Calculated properties

At the TASK level, SiH3Cl (space group Cmc21) (at 4 GPa) shows a calculated band gap of 6.87 eV.
At the GGA-PBEsol level, Ag2Tl (space group Cmcm) shows a calculated band gap of 0.00 eV.
At the PBEsol+D3 level, SrMgSb (space group I4/mmm) shows a calculated band gap of 0.00 eV.
According to HSE, C13H11CuN3O6 (space group P-1) has a calculated band gap of 3.65 eV.
At the HSE level, tetragonal Cr8Cu2S16TiZn (space group P-4m2) shows a calculated band gap of 0.81 eV.
At the HSE level, a random alloy of CuTiCoS4 (space group Fd-3m) shows a calculated band gap of 0.65 eV.
According to HSE06+D3, SiCl3 (space group R-3) (at 6 GPa) has a calculated band gap of 5.91 eV.
According to HSE, trigonal GeO6Sn2 (space group P321) has a calculated band gap of 3.42 eV.
According to HSE06+D3(BJ), monoclinic Hf2S10SnTi2 (space group C2/m) (at 4 GPa) has a calculated band gap of 0.78 eV.
At the r2SCAN+rVV10 level, NH4AuBr3 (space group Pmc21) shows a calculated band gap of 0.00 eV.
At the r²SCAN level, hexagonal CoGaS7Sm3 (space group P6_3) (remark: 4f levels left out) shows a calculated band gap of 0.75 eV.
At the GGA-PBEsol level, orthorhombic Ni4W (space group Immm) shows a calculated band gap of 0.00 eV.